iron palladium (FePd) in Pmma by r2SCAN -> conventional cell volume 55.16 Å³, number of formula units Z 2, volume per atom 13.79 Å³